Simulation summary

When NdCuOSe (P4/nmm) is calculated with r²SCAN, the Nd 5d orbital occupancy per atom is 1.4, the mean energy of the filled neodymium 5d states measured from the valence band edge is -4.15 eV, the Cu 3d orbital occupancy per atom is 9.8, the mean energy of the filled copper 3d states measured from the valence band edge is -2.08 eV, the O 2p orbital occupancy per atom is 4.8 and the mean energy of the filled oxygen 2p states measured from the valence band edge is -3.73 eV.
When ordered Ta₀.₂Nb₀.₈Ir (P4/mmm, #123) is calculated with r²SCAN, the ε_1 at 633 nm is 15 and the imaginary part of the relative permittivity at 633 nm is 22.
When KNa₂P (Pmmn, #59) (+1.5% isotropic strain within the (001) plane) is calculated with GGA-PBEsol, the lowest optical phonon frequency at Γ (imaginary shown as negative) is 48.85 cm^-1.
We ran r²SCAN on HfAl₂Ge (I4/mmm, #139) and found that its B_0 is 118 GPa.
We ran GGA-PBEsol on Ti5VNiPd (Pmm2) (+1.5% biaxial strain in the (100) plane) and found that its calculated band gap is 0.0 eV.
We ran r2SCAN shifted to the HSE06 gap on SrZrWO6 (P-31c) and found that its ordinary refractive index at 589 nm is 2.08 and its refractive index for 589 nm light polarised parallel to the c-axis is 1.96.
We ran r²SCAN on HgPbSe₂ (P4̄m2, #115) (+3% isotropic strain within the (110) plane) and found that its average volume per atom is 35 Å^3/atom.
When Hᵢ in Y₄N₂S₃ (Pnnm, #58) is calculated with r2SCAN with HSE06 band edges, the transition level ε(1−/1+) measured from the VBM is 1.91 eV and the transition level ε(1−/1+) measured down from the CBM is 0.22 eV.
When the NdCd (110) (Pm3̄m)/InGa₃N₄ (010) (Cm) [wurtzite (11-20)] interface is calculated with r2SCAN+rVV10, the shortest nearest-neighbor distance across the interface is 2.35 Å and the interface dipole barrier is -0.664 eV.
We ran MACE-MPA-0 (machine-learned potential) on Pb₂CaB₆O₁₂ (R3̄, #148) and found that its lowest optical phonon frequency at Γ (imaginary shown as negative) is 58.53 cm^-1.
When CaLaFeSbO6 (P1) is calculated with HSE, the largest absolute integrated magnetization in any Fe atomic sphere is 3.44 μ_B.
We ran PET-OMat-S (machine-learned potential) on D019 WIr3 (P63/mmc) and found that its lowest optical phonon frequency at Γ (imaginary shown as negative) is 81.79 cm^-1.
When Na₂HgF₄ (I4₁/amd, #141) is calculated with r²SCAN, the V_zz(Na) is 0.76 ×10²¹ V/m², the EFG asymmetry parameter η at the Na site is 0.80, the Na quadrupolar coupling constant C_Q (absolute value) is 1.92 MHz, the max. NQR freq. (Na) is 1.06 MHz, the V_zz(F) is 6.42 ×10²¹ V/m² and the EFG asymmetry parameter η at the F site is 0.28.
We ran r2SCAN+rVV10 on the HfS₂ (0001) (P3̄m1)/In₄Sn₃O₁₂ (011̄) (P1̄) interface and found that its work of separation is 0.44 J m⁻², its shortest nearest-neighbor distance across the interface is 3.03 Å and its interface dipole barrier is -0.52 eV.
We ran r2SCAN+rVV10 on m-lanthanum vanadate (spin-paired calculation) and found that its formation energy per atom is -3.3 eV/atom.
When cesium sodium bismuth chloride (Fm3̄m, #225) is calculated with r2SCAN+rVV10, the ∂E_g/∂p is 14.1 meV/GPa, the calculated volume deformation potential of the band gap a_V is -0.33 eV, the calculated a_V (lowest direct gap) is -0.65 eV and the B is 23.6 GPa.